1. lithium tantalate (space group R3c, No. 161), Beᵢ diffusion, rhombohedral, 2+ charge state: DFT (r2SCAN) migration barrier (within the (0 0 1) plane) 0.46 eV, upper bound on the migration barrier (in all three dimensions) 0.80 eV
2. a-Si₅₇H₄₃ (mass density 1.769 g cm⁻³): r²SCAN+rVV10 (remark: a learned potential made the glass) Cahill-Pohl minimum thermal conductivity at 300 K 0.96 W/(m K), Cahill-Pohl minimum thermal conductivity at high temperature 1.1 W/(m K), longitudinal speed of sound 5.61 km/s, transverse speed of sound 3.25 km/s
3. radium lanthanum iridium oxide (Ra₂LaIrO₆) (space group Fm-3m, No. 225): hybrid DFT (HSE06) theoretical least direct gap 1.25 eV
4. Ti₂NbWCo₄Al₄ (space group Cm, No. 8): DFT (r2SCAN) density of states within about 0.4 eV of the Fermi level 0.628 states/eV per atom
5. indium aluminum arsenide (In₂AlAs₃) (space group C222₁, No. 20): WC hole mass (harmonic mean over directions) 0.086 m_e
6. C₅H₅ClCuN₃O₂ (space group P2₁/c, No. 14): r²SCAN+rVV10 nearest neighbours (N–H) 1.01 Å, nearest neighbours (C–H) 1.08 Å, nearest neighbours (O–N) 1.23 Å, nearest neighbours (C–N) 1.33 Å, nearest neighbours (C–C) 1.36 Å, nearest neighbours (Cu–N) 1.95 Å
7. Ru(Tc) alloy at 600 K: DFT (r2SCAN) free energy of segregation to grain boundaries -0.059 eV, segregation energy at the deepest site -0.039 eV, volume added per dissolved atom 0.577 Å³
8. LaCu3Fe4O12 (space group Im-3): r²SCAN+U field gradient's asymmetry (Fe) 0.00, field gradient Vzz (O) -8.62 ×10²¹ V/m², field gradient's asymmetry (O) 0.91, quadrupole coupling size (O) 5.34 MHz, highest NQR line (O) 1.43 MHz
9. C₂₀H₁₈FeO (space group P2₁, No. 4): r²SCAN+rVV10 shifted to the HSE06 gap refractive index at long wavelengths 1.78, electronic permittivity 3.17, refractive index at 589 nm 1.81, birefringence at long wavelengths 0.168, birefringence at 589 nm 0.189, Abbe number 32
10. La-Co-Ni-Ru compound La₈CoNiRu₂ (space group P2/m, No. 10): DFT (r2SCAN) resistivity times mean free path along worst axis 33.3 ×10⁻¹⁶ Ω m²
11. orthorhombic barium metaniobate (space group C222₁, No. 20), Nb(3d5/2) photoemission peak: hybrid DFT (HSE06) binding energy from the valence band top 202.85 eV
12. Ag₂MgGeO₄ (space group I-4, No. 82): DFT (r2SCAN) highest phonon frequency 786 cm-1, highest longitudinal phonon frequency at gamma 786 cm-1, mean phonon frequency 318 cm-1, Debye temperature of the mean phonon frequency 611 K, widest phonon gap 196 cm-1, zero point energy 59.2 meV/atom